Simulation summary

crystal, space group, theory, remark, result
Mg1 O4 Sn1 Zn1, #91, DFT (r2SCAN), -, unit-cell volume (Z = 4) 320.6 Å³
K3LiGe4, Pnma, DFT (r2SCAN), -, unit-cell volume 953.6 Å³; number of formula units Z 4
Mg3Zn5S7Se, P3m1, DFT-PBEsol, -, unit-cell volume (16 atoms) 333.0 Å³
B1 Ga1 P3 Sb1, #156, DFT-PBEsol, -, unit cell volume (6 atoms) 115.4 Å³
CaGeO3, R-3, DFT (r2SCAN), -, unit cell volume (hexagonal axes) 349.8 Å³; number of formula units Z 6
rock-salt LaN, Fm-3m, DFT-PBE, -, cell volume 149.5 Å³; number of formula units Z 4
Ag1 Ba1 In1 P2, #12, r²SCAN+D4, -, volume of the conventional unit cell (20 atoms) 525.3 Å³
Ca2SiB2O7, P21/c, DFT (r2SCAN), -, volume of the conventional unit cell (Z = 4) 487.7 Å³
L10 VIr, #123, TPSS, -, unit cell volume (Z = 1) 27.37 Å³
Sn6Se2TeS3, C2, PET-MAD-S 1.6 (machine-learned potential), "doubtful: the cells may differ in a second way, such as a distortion that only some of them made, so their differences needn't come from the stated change", unit cell volume (24 atoms) 662.8 Å³; volume per atom 27.62 Å³
Sr3PbSe4, P4/mmm, SevenNet-0+D3(BJ) (machine-learned potential), -, unit-cell volume (Z = 1) 238.2 Å³; volume per atom 29.77 Å³
Gd3 In1 O1, #115, DFT-PBEsol, -, conventional cell volume 108.8 Å³; number of formula units Z 1
Sn1 Ti2 W1, #63, DFT (r2SCAN), -, unit-cell volume 274.4 Å³; number of atoms in the cell 16; volume per atom 17.15 Å³
Cu2 Ni3 Pt13, #162, DFT (r2SCAN), -, unit cell volume (Z = 1) 258.7 Å³
As1 Cu1 K1 Na1 S4, #82, r²SCAN+rVV10, -, cell volume V (16 atoms) 360.3 Å³; volume per atom 22.52 Å³
Bi1 Cd4 P2 Rb1, #166, hybrid DFT (HSE06), -, "cell volume (hexagonal axes, Z = 3) 681.9 Å³; volume per atom 28.41 Å³"
B20 CoSi, #198, DFT-PBEsol, -, cell volume V 85.11 Å³; number of formula units Z 4; volume per atom 10.64 Å³
Li2S3, Cmc21, DFT-PBEsol, -, unit cell volume (Z = 4) 361.1 Å³
Cu1 O7 P2 Rh1, #4, r²SCAN+rVV10, -, volume of the unit cell 253.2 Å³; number of atoms in the cell 22
ScTiN, P3m1, r²SCAN-L, -, cell volume (3 atoms) 42.24 Å³
KHf3TaC3S2, R3m, DFT (r2SCAN), -, unit cell volume (hexagonal axes) 458.4 Å³; number of formula units Z 3; volume per atom 15.28 Å³
AlB2-type YbSi₂, -, DFT (r2SCAN), -, cell volume (3 atoms) 54.81 Å³
Al2 As1 Ga1 N2, #119, DFT-PBE, -, unit cell volume (Z = 2) 174.9 Å³
NaCN, R3m, DFT (r2SCAN), -, conventional cell volume (hexagonal axes) 139.2 Å³; number of formula units Z 3; volume per atom 15.47 Å³
Ag1 Lu2 Tc1, #123, DFT (r2SCAN), -, conventional cell volume 81.56 Å³; number of formula units Z 1
Ag1 Au1, #221, PET-OMat-S (machine-learned potential), -, volume of the conventional unit cell 35.93 Å³; number of formula units Z 1
Cl1 H3 Rb4, #221, DFT-PBEsol, -, conventional cell volume (Z = 1) 239.0 Å³
NaInSn2, P212121, r²SCANh, -, unit cell volume 475.4 Å³; number of atoms in the cell 16
Ga1 Ru2, #11, DFT-PBEsol, doubtful: it relaxed to a cell whose proportions differ from the given one's by over 8%, unit-cell volume 80.43 Å³; number of formula units Z 2; volume per atom 13.41 Å³
Al1 Ca1 Ni2, #51, r²SCAN+rVV10, -, unit cell volume 132.3 Å³; number of formula units Z 2; volume per atom 16.54 Å³
NiAl3, Pnma, DFT (r2SCAN), -, volume of the unit cell (16 atoms) 228.6 Å³
YbPtSb, F-43m, DFT-PBEsol, -, cell volume V 277.4 Å³; number of atoms in the cell 12; volume per atom 23.11 Å³